Calculated properties

Rb2PdO2 in Immm by r2SCAN => unit cell volume 179.6 Å³, number of formula units Z 2
Nb3Te in Pm-3n by r2SCAN => cell volume V 146.4 Å³, number of formula units Z 2, volume per atom 18.30 Å³
Li4NbO2F3 in P63/mmc by r2SCAN+rVV10 => unit cell volume 171.8 Å³, number of atoms in the cell 20, volume per atom 8.590 Å³
Sc<sub>2</sub>H in Pmc2<sub>1</sub>, orthorhombic by PBE => unit cell volume 102.9 Å³, number of atoms in the cell 6
InV<sub>2</sub> in I4/mmm, tetragonal by HSE06 => unit cell volume 94.39 Å³, number of atoms in the cell 6
Ba<sub>2</sub>SbAsO<sub>6</sub> in Fm-3m, cubic by LDA => unit cell volume (40 atoms) 541.7 Å³
Au<sub>4</sub>PdSc in C2/m, monoclinic by PET-OMAD-S (machine-learned potential) => unit cell volume 200.8 Å³, number of formula units Z 2
Cd<sub>6</sub>S<sub>2</sub>SeTe<sub>3</sub> in C2/m, monoclinic by PBEsol => volume of the conventional unit cell (Z = 2) 565.9 Å³
GaAu<sub>3</sub>Ba<sub>2</sub> in Pmm2, orthorhombic by r2SCAN => unit cell volume 169.2 Å³, number of atoms in the cell 6
BeGeSi<sub>29</sub>N<sub>40</sub> in Pm, monoclinic by r2SCAN => unit-cell volume 731.3 Å³, number of atoms in the cell 71
B<sub>3</sub>AlN<sub>4</sub> in P3m1, trigonal by PBEsol => unit cell volume (8 atoms) 55.95 Å³
HgZnS2 in P63mc by Stillinger-Weber (force field) => volume of the conventional unit cell (8 atoms) 178.5 Å³, volume per atom 22.31 Å³
PbSn2ZnTe4 in C2/m by HSE06 => volume of the conventional unit cell 489.1 Å³, number of atoms in the cell 16
CoLi<sub>3</sub>O<sub>3</sub> in P-1, triclinic by r2SCAN+U => cell volume (14 atoms) 135.5 Å³, volume per atom 9.680 Å³
BiRb<sub>2</sub>AsO<sub>6</sub> in Fm-3m, cubic by PBEsol => unit-cell volume (Z = 4) 542.7 Å³
Co<sub>14</sub>PtFe in Amm2, orthorhombic by PET-OMat-S (machine-learned potential) => unit-cell volume (32 atoms) 360.9 Å³